Computed values

Compound	Symmetry	Case	Functional	Remark	Result
ZrIr₂Si₂	P4/nmm, No. 129	-	DFT (r2SCAN)	-	average Bader charge of Zr 1.80 e; average Bader charge of Ir -2.35 e; average Bader charge of Si 1.45 e
Mg2HgCdSe4	I-42m	Cr on Mg's site, in the growth that favours it most	r2SCAN+rVV10 with HSE06 band edges	-	formation energy (E_F = E_g/2) 1.22 eV
LaPtO3	C2/m	-	DFT (r2SCAN)	-	bulk modulus B_0 165 GPa
KNa2VO4	I-42m	at 5 GPa	LDA+U	without LO-TO splitting	ω_max(Γ) 850 cm-1